Calculated properties

According to r2SCAN shifted to the HSE06 gap, Fe2Na3Se4 (Pnma) has a calculated blueshift of the absorption onset from the bandgap of 0.04 eV, a photon energy at which the direct absorption coefficient reaches 10 μm⁻¹ of 2.50 eV, an α_dir(589 nm) of 0.00 per μm and a theoretical maximum power conversion efficiency of a 0.5 μm thick solar cell from direct absorption of 14.9 %.

According to r2SCAN+U shifted to the HSE06 gap, Na3Y2MnO6 (C2/m) has a calculated blueshift of the absorption onset from the bandgap of 1.45 eV, a photon energy at which the direct absorption coefficient reaches 10 μm⁻¹ of 4.03 eV, an α_dir(589 nm) of 0.00 per μm and a theoretical maximum power conversion efficiency of a 0.5 μm thick solar cell from direct absorption of 2.3 %.

According to r2SCAN shifted to the HSE06 gap+SOC, Li2PtI6 (R-3) has a calculated blueshift of the absorption onset from the bandgap of 0.37 eV, a photon energy at which the direct absorption coefficient reaches 10 μm⁻¹ of 1.92 eV, an α_dir(589 nm) of 25 per μm and a theoretical maximum power conversion efficiency of a 0.5 μm thick solar cell from direct absorption of 19.6 %.

At the r2SCAN+rVV10 shifted to the HSE06 gap level, CuMnInSe3 (Cm) shows a calculated blueshift of the absorption onset from the bandgap of 0.13 eV, a photon energy at which the direct absorption coefficient reaches 10 μm⁻¹ of 2.32 eV, an α_dir(589 nm) of 7.4 per μm and a theoretical maximum power conversion efficiency of a 0.5 μm thick solar cell from direct absorption of 30.3 %.